Simulation summary

| compound | symmetry | method | mean Bader charge (Na) [e] | mean Bader charge (Hg) [e] | mean Bader charge (Cl) [e] |
|---|---|---|---|---|---|
| NaHgCl<sub>3</sub> | Pnma, #62 | r2SCAN+rVV10 | 0.89 | 0.90 | -0.60 |